| Compound | Space group | Case | Theory | Binding energy from the Fermi level [eV] | Binding energy shift [eV] | Initial state part of the shift [eV] | Screening part of the shift [eV] |
|---|---|---|---|---|---|---|---|
| La₃HfSb₅ | P6₃/mcm | 3d core orbital of antimony, reference: antimony, in space group 166 | DFT-r2SCAN | 527.21 | -0.99 | -1.09 | 0.10 |
| Hf₃Ge | P4₂/n | 3d core orbital of germanium, reference: germanium, in space group 227 | DFT-r2SCAN | 28.04 | -1.32 | -1.13 | -0.19 |
| ScRu4B4 | I41/acd | Sc 2p core level, reference: scandium, in space group 194 | DFT-r2SCAN | 398.81 | 0.51 | 0.23 | 0.27 |